| formula | symmetry | system | functional | remark | result | lab value |
|---|---|---|---|---|---|---|
| ZnScCrS4 | Imma | - | r2SCAN | - | vibrational free energy (50 K) 43 meV/atom; vibrational free energy (100 K) 41 meV/atom; vibrational free energy (200 K) 28 meV/atom; vibrational free energy (298 K) 6 meV/atom; vibrational free energy (600 K) -103 meV/atom; vibrational free energy (1000 K) -307 meV/atom | - |
| CsNiF3 | Pm-3m | - | r2SCAN | - | formation energy -2.55 eV per atom | - |
| BaSrMg6 | Amm2 | - | r2SCAN | - | states at the Fermi level per eV per atom of its element (Ba 5d) 1.54; states at the Fermi level per eV per atom of its element (Sr 4d) 1.16 | - |
| Rb$_{7}$GdFe$_{6}$O$_{2}$(PO$_{4}$)$_{8}$ | P$\bar{1}$, #2 | - | r²SCAN+U | - | formation energy -2.44 eV per atom | - |
| zincblende InSb | F$\bar{4}$3m, #216 | +3.6% uniaxial strain along [110] | HSE06 | doubtful: the gap is so narrow that the bands may be crossed or inverted | calculated smallest direct gap 0.147 eV | unstrained InSb (F-43m): band gap = 0.17 eV (298 K) |
| a-SnO$_{2}$–ZnO–Ga$_{2}$O$_{3}$ (44.6 mol% SnO$_{2}$, 41.1 mol% ZnO, 14.3 mol% Ga$_{2}$O$_{3}$) | - | - | r²SCAN with HSE06's shift | a learned potential made the glass | refractive index at 633 nm 2.022 | - |
| CaRhP | P-6m2 | - | LDA | doubtful | density of states within about 0.2 eV of the Fermi level 0.699 states/eV per atom | - |
| Cs$_{2}$K$_{3}$TlBr$_{6}$ | C2/m, #12 | - | r²SCAN+rVV10 | - | electron mass (along b) 0.46 m_e; electron mass (at 3° from c) 1.1 m_e; electron mass (at 3° from the normal to the bc plane) 3.5 m_e | - |
| Nd$_{2}$Ta$_{2}$O$_{7}$Cl$_{2}$ | C2/m, #12 | - | r²SCAN shifted to the HSE06 gap | - | refractive index at long wavelengths 2.07; electronic permittivity 4.30; refractive index at 589 nm 2.12; birefringence at long wavelengths 0.026; birefringence at 589 nm 0.033; Abbe number 35 | - |
| Np$_{2}$NCl$_{3}$ | C2/m, #12 | - | r²SCAN+U | - | electrons per atom (filled shells, Cl 3p) 5.3; band centre from the valence band top (filled shells, Cl 3p) -4.67 eV | - |
| Lu2WO6 | P2/c | at 300 K | r2SCAN | - | median free path (heat carriers) 52 nm; median speed (heat carriers) 2.7 km/s; median lifetime (heat carriers) 16 ps | - |
| fergusonite TbTaO4 | - | Tb-site vacancy | r²SCAN with HSE06 band edges | 4f levels left out | transition level above valence band (-2/-3) 1.38 eV; transition level below conduction band (-2/-3) 4.32 eV | - |